DFT results

[r2SCAN] CrPd2Au6 (space group C2/m) (remark: not the ground state): cell volume V (18 atoms) = 299.9 Å³